Computed values

r2SCAN predicts that intermetallic Sc2Hf2Zr3 in C2/m has a nearest neighbours (Sc–Sc) of 2.83 Å, a nearest neighbours (Sc–Zr) of 2.97 Å and a nearest neighbours (Hf–Zr) of 3.03 Å.
HSE06 with spin–orbit coupling predicts that cesium platinum selenide (CsPt2Se3) in R-3m has a undoped Seebeck coefficient (a, 900 K) of -629 μV/K and a undoped Seebeck coefficient (c, 900 K) of -731 μV/K.
r2SCAN predicts that calcium cobalt gold phosphide (CaCoAuP) in P4/nmm has an elastic constant (C11) of 178 GPa, an elastic constant (C12) of 62.9 GPa, an elastic constant (C13) of 54.4 GPa, an elastic constant (C33) of 106 GPa, an elastic constant (C44) of 19.6 GPa and an elastic constant (C66) of 79.5 GPa.
r2SCAN gives LaInO3 in R-3c (remark: has imaginary modes; without LO-TO splitting) a highest zone-center phonon of 647 cm⁻¹.
r2SCAN predicts that intermetallic Y4CoIr in C2/c has a states at the Fermi level per eV per atom of its element (Y 4d) of 0.55, a states at the Fermi level per eV per atom of its element (Co 3d) of 0.32 and a states at the Fermi level per eV per atom of its element (Ir 5d) of 0.14.
r2SCAN gives ZrTiCoGe in Pmc21 a density of states within about 0.4 eV of the Fermi level of 0.797 states/eV per atom.
r2SCAN predicts that Al10Si2O19 in Pm has a bulk modulus of 125 GPa. In the lab, Al5SiO9.5 (alloy, mullite, Pbam) shows a bulk modulus of 169.4 GPa (single crystal, 298 K, derived from single-crystal elastic constants, Brillouin spectroscopy).
r2SCAN predicts that intermetallic MgNiSn in P4/nmm has a nearest neighbours (Ni–Sn) of 2.60 Å and a nearest neighbours (Mg–Ni) of 2.73 Å.